DFT results

NaCl (table salt) / a photodiode's simulation (drift-diffusion, with HSE06's gap and AMSET on r2SCAN's bands) (remark: for evenly absorbed light, since the calculation absorbs none) / J_sat: 107.0 A/cm²